Calculated properties

1. monoclinic O4 Se3 Sr4 (space group #6), self-trapped hole (STH): DFT-r2SCAN polaron self-trapping energy 0.35 eV, trap level above the valence band edge 1.18 eV, lattice distortion energy 0.83 eV